{"compound": "TlCuTiS3", "space_group": "Pnma, No. 62", "method": "r2SCAN", "magnetic moment [μB per atom]": 0.00}
{"compound": "FeWN2", "space_group": "P63/mmc, No. 194", "method": "r2SCAN", "magnetisation [T]": 0.00, "lead of parallel spins over the best other order [meV per magnetic atom]": -39}
{"compound": "Li5BaAu", "space_group": "P4/mmm", "method": "r²SCAN+rVV10", "formation energy [eV per atom]": -0.15}
{"compound": "Al2NP", "space_group": "R3m, No. 160", "method": "LDA", "bulk modulus [GPa]": 118}
{"compound": "SmTlPb2", "space_group": "P4/mmm, No. 123", "method": "r2SCAN", "density [g/cm³]": 11.21, "energy above competing phases [meV/atom]": -4, "states at Fermi level [per eV per atom]": 0.27}
{"compound": "Eu2BeSiF2(0001) surface", "space_group": "R3m, No. 160", "method": "r2SCAN", "surface energy [J/m²]": 0.41}
{"compound": "GaBP2", "space_group": "P3m1, No. 156", "system": "at 1.5 GPa", "method": "PET-MAD-S 1.6 (machine-learned potential)", "mean lattice thermal conductivity at 300 K [W/(m K)]": 67.06, "lattice thermal conductivity across the c axis at 300 K [W/(m K)]": 70.12, "lattice thermal conductivity along the c axis at 300 K [W/(m K)]": 60.95, "mean lattice thermal conductivity at 300 K with a single isotope of each element [W/(m K)]": 72.37}
{"compound": "BiMgS2Cl", "space_group": "Pnma, No. 62", "method": "r²SCAN+rVV10", "density [g/cm³]": 4.94, "energy above competing phases [meV/atom]": -11, "cohesive energy [eV/atom]": 3.61}
{"compound": "CsNi2Te3", "space_group": "P-3m1, No. 164", "method": "r²SCAN+rVV10 with independent particles and r²SCAN+rVV10's gap, where absorption reaches 1 per μm", "remark": "by direct transitions alone, 0.20 eV above the indirect gap", "photon energy at which absorption reaches 1 per μm [eV]": 0.50}
{"compound": "Hg4F9", "space_group": "R-3m, No. 166", "method": "r2SCAN", "largest atomic moment [μB]": 0.57, "magnetisation [T]": 0.00, "lead of parallel spins over the best other order [meV per magnetic atom]": -8}
{"compound": "Sr4ThRu3O12", "space_group": "P21/c", "method": "r2SCAN", "density [g/cm³]": 6.66, "energy above competing phases [meV/atom]": 111, "cohesive energy [eV/atom]": 5.68}
{"compound": "Rb2MoO3F2", "space_group": "Pm", "method": "HSE06", "calculated band gap [eV]": 4.89}
{"compound": "AgVP2Se6", "space_group": "C2, No. 5", "method": "r²SCAN+rVV10", "formation energy [eV per atom]": -0.38}
{"compound": "AlOBr", "space_group": "Pmmn", "method": "r²SCAN+rVV10", "bulk modulus [GPa]": 54}
{"compound": "Ta3Si", "space_group": "Pm-3n, No. 223", "system": "fixed V3Si cell", "method": "PBEsol", "lowest optical phonon at the zone centre (negative if imaginary) [cm⁻¹]": 117.9, "electron-phonon coupling constant λ": 0.564, "electrons' mean free path at 300 K [nm]": 4.354}
{"compound": "InAlAsBi(11-20) surface", "space_group": "R3m, No. 160", "system": "20.1-Å-thick slab", "method": "r2SCAN", "surface ionization energy [eV]": 4.69}